{"formula": "NpPd2Al3", "sg": "No. 191", "xc": "PBE", "unit cell volume [Å³]": 107.2, "number of atoms in the cell": 6, "volume per atom [Å³]": 17.86}